Formula	Space group	Case	Theory	Remark	Result
AgHfS4Sc	Imma, No. 74	p-type conduction	r2SCAN + SOC	The undoped crystal's own electrons and holes change the coefficient by 10 μV/K or more up to 10¹⁸ per cm³ at 900 K, and the second set's often at heavier doping and lower temperature too. Those values hang on the gap, and on giving electrons and holes the same relaxation time. r2SCAN usually makes a gap too narrow. HSE06 gives these bands a gap of 1.55 eV	Seebeck coefficient at 300 K (doping 1e+18 per cm³) 466 μV/K; Seebeck coefficient at 300 K (doping 1e+19 per cm³) 277 μV/K; Seebeck coefficient at 300 K (doping 1e+20 per cm³) 139 μV/K; Seebeck coefficient at 300 K (doping 1e+21 per cm³) 55 μV/K
AsAuC	P2/m, No. 10	-	r2SCAN+rVV10	-	formation energy 0.04 eV per atom
Cr18Si5O33(CH3)5(BO3)	P3	(0001) surface	r2SCAN+U+rVV10	-	surface energy 0.05 J/m²
Mg2IrPt	P4/mmm	-	r²SCAN	-	colour CIELAB (L*) 85; colour CIELAB (a*) -2; colour CIELAB (b*) 8; colour CIELAB (C*) 8
C7H10B2O5	P-1	-	r2SCAN+rVV10	-	elastic constant (C24) 6.8 GPa; elastic constant (C25) 2.8 GPa; elastic constant (C26) 2.1 GPa; elastic constant (C34) 9.2 GPa; elastic constant (C35) 11.3 GPa; elastic constant (C36) 6.0 GPa
C3Ce2N6	C2/m, No. 12	-	r²SCAN	-	cohesive energy 6.26 eV/atom; density 4.16 g/cm³
Al11IrY	C2/m, No. 12	-	r²SCAN	-	shear modulus 43.6 GPa; Young's modulus 115 GPa; Poisson ratio 0.31; density 4.44 g/cm³; hydrostatic bulk modulus 102 GPa; universal anisotropy index 0.53
Na3NdSc2Te6	C2/m, No. 12	-	r2SCAN+rVV10 with HSE06 band edges	-	p type limit above valence band -0.10 eV; n type limit below conduction band -0.30 eV